Calculated properties

At the r²SCAN level, GeRuSiY2 (C2/m, #12) shows a Js of 0.031 T and a spin polarization at EF of 40 %.
According to r²SCAN, CsF6Re (R-3, #148) has a Js of 0.16 T.
According to r²SCAN, CuMnNi2 (I4/mmm, #139) has a Js of 1.15 T and a spin polarization at EF of -23 %.
At the r²SCAN level, B2Mn5Ti2V (P4/mbm, #127) shows a Js of 0.68 T and a spin polarization at EF of -55 %.